First-principles data

La3Ni7Zn2 in R-3m by r²SCAN => formation enthalpy -0.3 eV/atom
Y6Cu2Au in Immm, #71 by r²SCAN => imaginary part of the interband dielectric function at 3 eV 6.8, imaginary part of the interband dielectric function at 5 eV 5.2